- orthorhombic In3BP4 (Imm2, orthorhombic), +2.4% biaxial strain parallel to (001): r2SCAN meta-GGA distance from phosphorus to the furthest atom in its first coordination sphere 2.588 Å, out-of-plane strain normal to (001) -2.378 %